Simulation summary

crystal & space group & functional & result \\
\hline
SnSiSSe$_{3}$ & P2$_{1}$/m & HSE06+D3 & theoretical direct band gap 1.498 eV \\
Li$_{2}$MnGeSe$_{4}$ & Pmn2$_{1}$ & r²SCAN & theoretical energy gap 1.9 eV \\
Sc$_{2}$Pt$_{2}$Al$_{3}$Si & Cm & r²SCAN & reflectance at 450 nm 49 %; reflectance at 550 nm 51 %; reflectance at 633 nm 54 %; reflectance at 650 nm 54 % \\
C$_{10}$H$_{8}$CoN$_{6}$O$_{4}$S$_{2}$ & P-1 & r²SCAN+rVV10 & average second-order on-site IFC of Co atoms 177 N/m; average second-order on-site IFC of C atoms 812 N/m; average second-order on-site IFC of O atoms 314 N/m; average second-order on-site IFC of N atoms 743 N/m; average second-order on-site IFC of H atoms 230 N/m; average second-order on-site IFC of S atoms 227 N/m \\